Simulation summary

ordered Ba2HgAs0.5P1.5 (space group Cm)
functional: DFT (PBEsol)
remark: doubtful: the gap is so narrow that the bands may be inverted
conduction-band effective mass: 0.14 m_e

ordered Mg0.5Hg0.5O (space group R-3m)
functional: r2SCAN meta-GGA
remark: doubtful
conduction-band effective mass: 0.48 m_e

Ti4MgCaO10 (space group Amm2), -0.5% [001] uniaxial strain
functional: r2SCAN meta-GGA
remark: doubtful
conduction-band effective mass: 1.35 m_e

MgSrAsH (space group P4/nmm)
functional: r2SCAN meta-GGA
conduction-band effective mass: 0.39 m_e

RbNaNpO4 (space group I4mm)
functional: r2SCAN meta-GGA
conduction-band effective mass: 2.30 m_e

Ba3B2O6 (space group C2/m)
functional: r2SCAN meta-GGA
conduction-band effective mass: 0.67 m_e

S (space group Cmcm), at 4.5 GPa
functional: rev-vdW-DF2
conduction-band effective mass: 0.46 m_e

Ru2SeS3 (space group P21)
functional: r2SCAN meta-GGA
conduction-band effective mass: 0.38 m_e

ordered Cs0.5K0.5CdSb (space group P-3m1)
functional: TASK
conduction-band effective mass: 0.07 m_e

C5H4Br2OS2 (space group C2/c), at 3 GPa
functional: HSE06+D3(BJ)
conduction-band effective mass: 0.89 m_e

YGa2AlN4 (space group I-4)
functional: r2SCAN meta-GGA
conduction-band effective mass: 0.26 m_e

Zn4SSeTe2 (space group P-42m)
functional: DFT (PBEsol)
conduction-band effective mass: 0.10 m_e